Calculations on BaYAuTe2Se (Cmcm) with r²SCAN+rVV10 yield a m*h,a of 0.20 m_0, an effective mass of holes in the b direction of 0.58 m_0 and a mh* (∥ c) of 1.1 m_0. Calculations on the (100) surface of GdRhSi (Pnma) (ending in half a plane of Gd over half a plane of Gd and Rh) with DFT (r2SCAN) yield a shift of the outer Gd atoms toward the vacuum, relative to the slab midplane of -0.26 angstrom. Calculations on Sc5Mg2Pd2In (P4/mbm) with DFT (r2SCAN) yield an intensity reflection coefficient at 450 nm of 49 %, an intensity reflection coefficient at 550 nm of 53 %, an intensity reflection coefficient at 633 nm of 51 % and an intensity reflection coefficient at 650 nm of 52 %. With hybrid DFT (HSE06), we obtain for a random mixed crystal of (BiₓCr₁₋ₓ)₂Te₃ (x = 0.875) (R3̄m, #166) a theoretical band-gap energy of 0.81 eV. With DFT (r2SCAN), we obtain for BBaF₂GaO₃ (P6₃/m, #176) a number of electrons in occupied 5p states per Ba atom of 5.9, an occupied Ba 5p band centre relative to the VBM of -9.56 eV, a number of electrons in occupied 4s states per Ga atom of 0.5, an occupied Ga 4s band centre relative to the VBM of -5.86 eV, a number of electrons in occupied 4p states per Ga atom of 0.7 and an occupied Ga 4p band centre relative to the VBM of -3.83 eV. With HSE06+SOC, we obtain for holes in AsIn₃Te₄Zn (P1, #1) a S at carrier concentration 1e+18 cm⁻³ and T = 300 K of 442 μV/K, a S at carrier concentration 1e+19 cm⁻³ and T = 300 K of 255 μV/K, a S at carrier concentration 1e+20 cm⁻³ and T = 300 K of 101 μV/K and a S at carrier concentration 1e+21 cm⁻³ and T = 300 K of 28 μV/K. With r²SCAN+rVV10, we obtain for TiSb₂ (112) grown on Cu (111), fit 2 a work of interfacial separation of 2.07 J/m^2, a d_min (film–substrate) of 2.44 angstrom and a ΔΦ (TiSb₂ relative to Cu) of -0.398 eV. Calculations on Hf₀.₄₈Y₀.₃₃Si₀.₁₉Ox glass with r²SCAN+rVV10 (remark: a learned potential made the glass) yield a phonon heat capacity Cv(500 K) in the harmonic approximation of 0.414 J g⁻¹ K⁻¹ and a phonon heat capacity Cv(600 K) in the harmonic approximation of 0.430 J g⁻¹ K⁻¹. With DFT (r2SCAN), we obtain for InSSeZr (R3m, #160) a size of the Zr NMR quadrupolar coupling CQ of 10.3 MHz, a highest zero-field quadrupole resonance frequency of the Zr nuclei of 3.08 MHz, an EFG Vzz (Se) of 3.81 ×10²¹ V/m², an EFG asymmetry parameter η at the Se site of 0.00, an EFG Vzz (S) of 1.94 ×10²¹ V/m² and an EFG asymmetry parameter η at the S site of 0.00. Calculations on Au₃Cr₁₁O₁₈ (P1̄, #2) with r²SCAN+U yield a mean atomic volume of 10.6 Å3/atom. With DFT (r2SCAN), we obtain for a Hf₃N₁₆Na₄Ti₉(102) slab (Pm, #6) a γ_surf of 1.33 J/m^2. Calculations on thortveitite (scandium pyrosilicate) (C2/m, #12) with hybrid DFT (HSE06) yield a theoretical band-gap energy of 6.39 eV. With r²SCAN shifted to the HSE06 gap, we obtain for Dy5(BO3)2F9 (C2/c) a long-wavelength limit of the optical refractive index n∞ of 1.68, an optical dielectric constant of 2.81, an optical constant n at 589 nm of 1.69, a Δn(λ → ∞) of 0.027, a 589 nm birefringence of 0.028 and an Abbe number Vd of 81. With r²SCAN+rVV10 shifted to the HSE06 gap, we obtain for C₁₆H₁₁AgF₂N₃O₂P (P1̄, #2) a theoretical absorption onset energy minus bandgap of 0.02 eV, a direct optical absorption onset E_onset at 10 μm⁻¹ of 2.85 eV, an absorption coefficient at 589 nm from direct transitions of 0.00 per μm and a maximum theoretical PV efficiency for a 0.5-micrometer-thick absorber (direct absorption only) of 8.1 %. With DFT (r2SCAN), we obtain for Mg₂N₃Ta (Fddd, #70) a bulk modulus K of 202 GPa. Calculations on CsSrBi (P4/nmm) (temperature: 300) with Boltzmann equation in r²SCAN yield a lattice thermal conductivity (κxx + κyy + κzz)/3 at 300 K in r2SCAN of 0.77 W m-1 K-1, a κ_lat along the lowest-conductivity axis (T = 300 K, BTE, r²SCAN) of 0.49 W m-1 K-1, a κL,max/κL,min at 300 K (r2SCAN, BTE) of 1.87, an average phonon linewidth-to-frequency ratio at 300 K from the Boltzmann transport equation with r2SCAN of 4.10 % and a r2SCAN BTE coherent share of κ_lat at 300 K of 5.88 %. With DFT (r2SCAN), we obtain for MgO₈Pb₂Pu (Cmmm, #65) a net spin moment of 0.00 Bohr magnetons per atom. With r²SCAN+rVV10, we obtain for a WC-type tantalum monoarsenide(112̄0) slab a γ_surf of 2.41 J/m^2. With r²SCAN+U, we obtain for AgCrCuF₆ (C2/c, #15) an average phonon frequency of the Ag atoms of 85 cm^-1, an average phonon frequency of the Cu atoms of 201 cm^-1, an average phonon frequency of the Cr atoms of 332 cm^-1 and an average phonon frequency of the F atoms of 297 cm^-1. With r²SCAN+rVV10, we obtain for NaOsH2Cl8 (C2/m) a formation energy per atom of -0.91 eV/atom. Calculations on SbSe (C2/m, #12) with r²SCAN+rVV10 yield an imaginary part of the dielectric constant due to interband transitions at 3 eV of 19 and an imaginary part of the dielectric constant due to interband transitions at 5 eV of 7.9. Calculations on Cl₆LiNpSn (P3̄1c, #163) with r²SCAN+rVV10 yield an abs(m_spin) on Np (SOC) of 3.55 Bohr magnetons and a net spin magnetisation including spin-orbit coupling of 3.88 μB per formula unit. Calculations on CrKP₂S₂Se₅ (C2, #5) with r²SCAN+rVV10 shifted to the HSE06 gap yield a refractive index at 3° from [001] at a wavelength of 589 nm of 2.51, a nb(589 nm) of 2.74 and a RI at 589 nm (almost normal to the bc plane) of 2.84. With r²SCAN+U, we obtain for CoF₅Sc (C2/c, #15) a convex hull distance ΔE_hull of 82 meV per atom and a mass per unit volume of 3.49 g cm⁻³. With DFT (r2SCAN), we obtain for Ac₂AlCuO₆ (P4/mmm, #123) a convex hull distance ΔE_hull of 17 meV per atom, a cohesive energy per atom of 6.08 eV/atom, a mass per unit volume of 9.03 g cm⁻³ and a formation energy E_f calculated with spin–orbit coupling (SOC) of -2.915 eV/atom. Calculations on PbAm2Si2S8 (Cc) with DFT (r2SCAN) yield a magnetisation μ0M of 0.45 T. Calculations on In₂NP (P3m1, #156) (P3m1 ordering, 25% unlike pairs) with DFT (r2SCAN) yield a mean atomic volume of 20.3 Å3/atom. Calculations on Cl₈H₂SbTl (P1̄, #2) with r²SCAN+rVV10 yield an average electron effective mass of 5.30 m_0. With DFT (r2SCAN), we obtain for Ca2BiTaO6 (Cmc21) (at 300 K) a median mean free path Λ of thermal energy carriers of 5.6 nm, a thermal-conductivity-weighted median phonon group velocity of 2.1 km s⁻¹ and a median lifetime of heat-carrying phonons of 2.2 ps. With r²SCAN with HSE06 band edges, we obtain for a S-on-O substitution (S_O) in B-tantalum(V) oxide (8f site at (0.11, 0.45, 0.97), most favorable growth conditions for the defect) (remark: further charges may be stable) a formation energy E_f of the defect with charge +4 for a Fermi level at the top of the valence band of -7.85 eV, a formation energy E_f of the defect with charge +3 for a Fermi level at the top of the valence band of -4.74 eV, a formation energy E_f of the defect with charge +2 for a Fermi level at the top of the valence band of -2.97 eV, a formation energy E_f of the defect with charge +1 for a Fermi level at the top of the valence band of -0.34 eV, a formation energy E_f of the defect with charge 0 for a Fermi level at the top of the valence band of 1.90 eV and a formation energy E_f of the defect with charge -1 for a Fermi level at the top of the valence band of 6.59 eV. Calculations on a L10 manganese aluminum(110) slab with DFT (r2SCAN) yield a γ_surf of 1.79 J/m^2. With DFT (r2SCAN), we obtain for CuRhY (Cmcm, #63) a theoretical band-gap energy of 0.00 eV.